DFT results

- monoclinic CuTe2Se2 (C2/c): r²SCAN+rVV10 formation energy relative to the convex hull 78 meV/atom, atomization energy per atom 2.92 eV/atom, DOS at the Fermi level 0.38 per eV per atom, band-structure Sommerfeld coefficient γ_band 4.50 mJ/(mol K²), ρ 6.10 g/cm3, heat of formation with spin-orbit effects included -0.007 eV/atom
- orthorhombic intermetallic Mo2Co3Ir3 (Amm2): r2SCAN formation energy relative to the convex hull 81 meV/atom, atomization energy per atom 5.99 eV/atom, DOS at the Fermi level 0.61 per eV per atom, band-structure Sommerfeld coefficient γ_band 11.60 mJ/(mol K²), ρ 14.84 g/cm3, heat of formation with spin-orbit effects included -0.142 eV/atom
- orthorhombic Sc5Zr5Ge6 (scandium zirconium germanide) (Amm2): r2SCAN formation energy relative to the convex hull 14 meV/atom, atomization energy per atom 5.37 eV/atom, DOS at the Fermi level 0.39 per eV per atom, band-structure Sommerfeld coefficient γ_band 14.6 mJ/(mol K²), ρ 5.88 g/cm3
- orthorhombic Sc5GeBi2 (Pnma): r2SCAN formation energy relative to the convex hull 0.0 meV/atom, atomization energy per atom 4.36 eV/atom, DOS at the Fermi level 0.71 per eV per atom, band-structure Sommerfeld coefficient γ_band 13.44 mJ/(mol K²), ρ 6.40 g/cm3, heat of formation with spin-orbit effects included -0.769 eV/atom
- orthorhombic La2RuGe3 (lanthanum ruthenium germanide) (Fmmm): r2SCAN formation energy relative to the convex hull 67 meV/atom, atomization energy per atom 5.06 eV/atom, DOS at the Fermi level 0.65 per eV per atom, band-structure Sommerfeld coefficient γ_band 9.24 mJ/(mol K²), ρ 7.17 g/cm3
- tetragonal intermetallic Ba2Ga7Sn (P-4m2): r2SCAN formation energy relative to the convex hull 18 meV/atom, atomization energy per atom 3.20 eV/atom, DOS at the Fermi level 0.26 per eV per atom, band-structure Sommerfeld coefficient γ_band 6.1 mJ/(mol K²), ρ 6.21 g/cm3, heat of formation with spin-orbit effects included -0.479 eV/atom
- Na3Pu2HfSe6 (C2/m): r²SCAN+rVV10 formation energy relative to the convex hull 13 meV/atom, atomization energy per atom 4.47 eV/atom, DOS at the Fermi level 0.52 per eV per atom, band-structure Sommerfeld coefficient γ_band 14.9 mJ/(mol K²), ρ 6.68 g/cm3, heat of formation with spin-orbit effects included -1.640 eV/atom
- orthorhombic intermetallic RuPt2 (Cmcm): r2SCAN formation energy relative to the convex hull 43 meV/atom, atomization energy per atom 5.87 eV/atom, DOS at the Fermi level 1.14 per eV per atom, band-structure Sommerfeld coefficient γ_band 8.07 mJ/(mol K²), ρ 18.45 g/cm3, heat of formation with spin-orbit effects included 0.018 eV/atom